DFT results

[spin-polarised G0W0 from HSE06 (with r2SCAN+U's spin-orbit coupling added)] AgVAs2S6 (P1): energy separation between spin-up and spin-down conduction band minima from one-shot GW on HSE06 with spin-orbit interaction = 0.54 eV, HSE06+G0W0 band gap with spin-orbit coupling = 1.98 eV, energy of the lowest unoccupied d state above the CBM (G0W0 on HSE06, with SOC) = 0.00 eV